DFT results

compound & symmetry & system & theory & electronic DOS in a window of about ±0.4 eV centered on the Fermi energy [states/eV per atom] \\
\hline
AlAs$_{3}$Ga$_{5}$Sb$_{3}$ & R3, #146 & - & r2SCAN meta-GGA & 0.022 \\
fcc copper & - & - & r2SCAN meta-GGA & 0.311 \\
B$_{3}$V$_{2}$ & Cmcm, #63 & C atom occupying a B lattice site (C$_{B}$) (site 3 of 3), doped with 16.7% carbon & TPSS & 0.459 \\
Co$_{4}$NiSi$_{10}$ & C2/m, #12 & - & DFT (PBEsol) & 0.289 \\